At the r2SCAN+DMFT at 600 K with a fixed double counting, paramagnetic level, Mo2CoB2 [P4/mbm, No. 127] (double counting: fixed, bands: r2scan, kelvin: 600) shows a DMFT gap in the paramagnetic phase of 0.0 eV, an effective mass enhancement from dynamical mean-field theory of 1.31, a Sommerfeld coefficient γ per formula unit from DMFT of 10.8 mJ/(mol K²), a largest screened local moment along one axis from paramagnetic DMFT of 0.28 μ_B and a maximum DMFT instantaneous local moment √⟨m_z²⟩ of 1.72 μ_B.
At the PBEsol level, Ca3GaO [Pm-3m, No. 221] (ε_biax = +0.8% in the (001) plane) (remark: doubtful: the k-mesh, or the interpolation on it, may be too coarse) shows a mean atomic volume of 21.5 Å³ per atom.
According to r²SCAN, RhPd2PtGe2 [Pmc2_1, No. 26] has a Rh 4d projected DOS at the Fermi level (states/eV per Rh atom) of 0.48, a Pd 4d projected DOS at the Fermi level (states/eV per Pd atom) of 0.14, a Pt 5d projected DOS at the Fermi level (states/eV per Pt atom) of 0.17, a Ge 4s projected DOS at the Fermi level (states/eV per Ge atom) of 0.032 and a Ge 4p projected DOS at the Fermi level (states/eV per Ge atom) of 0.17.
At the r2SCAN+rVV10 with HSE06 band edges level, Pm-3m TlCl(100) on R-3m KSmS2(10-14) (remark: 4f levels left out) shows a valence band offset Ev(film) − Ev(substrate) of 0.0990 eV and a conduction band offset Ec(film) − Ec(substrate) of -0.726 eV.
At the HSE06 level, ZnTl2 [I4/mcm, No. 140] (same cell size and shape as ZnIn2) shows a N(E) within ~0.2 eV of EF of 0.358 states/eV per atom.
According to HSE06 with spin-orbit coupling where it matters, at 300 K, AgAsO2 [C2, No. 5] has a HSE06 hole DOS mass of 2.72 m_0.
At the r2SCAN+U level, Bi2ZnCoO6 [R3] shows a shortest Co–O distance of 1.92 Å, a shortest Zn–O distance of 2.02 Å and a shortest Bi–O distance of 2.25 Å.
At the r²SCAN level, La2AuGa7 [P-4m2, No. 115] shows an unscreened Drude ħω_p of 2.98 eV, a minimum Drude plasma frequency over polarization directions of 1.68 eV, a first (lowest) plasmon energy of 13.32 eV, a plasmonic figure of merit −ε′/ε″ at 633 nm of 0.13, a solar-weighted absorptance of an optically thick sample of 35 % and a visible light transmittance of a 10 nm film of 16 %.
At the r²SCAN level, Pd2CuAl3 [P4/mmm, No. 123] shows a CIE L* of 76, a colour parameter a* of -1, a CIELAB b* of -3 and a CIELAB chroma C* of 3.
According to r2SCAN+D3(BJ)-ATM, InSb3STe2Se3 [Cm, No. 8] has a mean atomic volume of 28.6 Å³ per atom.
At the SCAN0 level, TiCl2Br2 [P2/c, No. 13] shows a calculated band-gap energy of 4.05 eV.
At the r²SCAN level, SrLaAlTiO6 [F-43m, No. 216] shows a ρ_calc of 5.81 g/cm^3, an energy relative to competing phases of 12 meV/atom and an E_coh of 6.63 eV per atom.